Calculated properties

With DFT (r2SCAN), we obtain for ordered In₀.₇₅Al₁.₂₅O₃ (Ia-3d, No. 230) a mean Bader charge (In) of 2.01 e, a mean Bader charge (Al) of 2.57 e and a mean Bader charge (O) of -1.57 e. With DFT (r2SCAN), we obtain for Li₂B₁₂H₁₂ (P2₁/c, No. 14) an energy above hull of 0.0 meV/atom, a cohesive energy of 4.41 eV/atom and a density of 1.12 g/cm³. When Li2B12H12 (cubic, Pa-3) is measured, the density is 1.178 g/cm³ (X-ray density, powder X-ray diffraction).